Computed values

CdHgZn2S4 (Pm) by GW (G0W0@PBEsol) => computed lowest direct band-gap energy E_dir 1.758 eV